Computed values

HfZrI6 (space group P31m) / HSE06 hybrid DFT / net magnetic moment 0.00 μB per formula unit
Sc-Zr-Pb compound ScZrPb (space group P4/nmm, No. 129) / r2SCAN meta-GGA / magnetic moment 0.00 μB/formula unit
CaBiTaO5 (space group Pbca) / HSE06 hybrid DFT / net moment 0.00 μB/formula unit
Na-Sn compound Na3Sn2 (space group R-3m, No. 166) / r2SCAN meta-GGA / net magnetic moment 0.00 μB per formula unit